DFT results

Calculations on Al3IrY10 (P63/mmc) with DFT-r2SCAN yield an interstitial electron count per f.u. of 0.88.
With DFT-r2SCAN, we obtain for YMg11Al (C2/m) an interstitial electron count per f.u. of 4.82.